Computed values

[r2SCAN] YMg2Au4In [R-3m]: resistivity–mean free path product along the worst axis = 13.7 ×10⁻¹⁶ Ω m²
[r2SCAN+rVV10] Na3Ba3As2P [P-62m]: electron effective mass = 0.40 m₀
[r2SCAN] TiCoIn [P-62m]: Re(ε) at 633 nm = 3.7, imaginary relative permittivity (2nk) at 633 nm = 30
[r2SCAN] MnSnS2 [R-3m]: CIE 1976 lightness = 77, CIELAB a* = -1, CIE b* = 6, C* = 6